Simulation summary

With LDA, we obtain for an atomically thin sheet of Zr₂N₂ClBr [R3m, No. 160] (2 monolayers) a cleavage energy of 0.16 J/m².

Calculations on the (112̄0) surface of NaMoO₂ (sodium molybdenum oxide) [R3̄m, No. 166] (thickness t = 7.1 Å) with RPBE yield a work function of 1.96 eV.

Calculations on NaLiGe2 [Imm2] with PBEsol yield a lattice constant a of 4.598 Å, a lattice constant b of 7.049 Å, a lattice constant c of 6.350 Å, a density of 2.826 g/cm³ and a mean distance to the nearest neighbour of 2.571 Å.

With PBE, we obtain for Ho₄GeO₄ [Cmmm, No. 65] a formation energy of -2.73 eV per atom.

Calculations on MgPtBi [F-43m] with r2SCAN+rVV10 yield a width of the hyperbolic range of photon energy of 0.00 eV, a chroma C* of 10, a lightness L* of 64, a redness a* of 4, a yellowness b* of -9 and a least plasma energy over polarisations of 5.92 eV.

With CHGNet 0.3.0 (machine-learned potential), we obtain for GaScN2 [R3m] (on the lattice of GaAlN2) (remark: without LO-TO splitting) a highest zone-center phonon of 708 cm⁻¹.

Calculations on Sn₁₇GeSe₃₆ [P3̄m1, No. 164] with r2SCAN+rVV10 yield a formation energy of -0.42 eV per atom.

With HSE06, we obtain for Rb₃TaO₄ (rubidium tantalum oxide) [P2₁3, No. 198] a calculated band gap of 5.25 eV.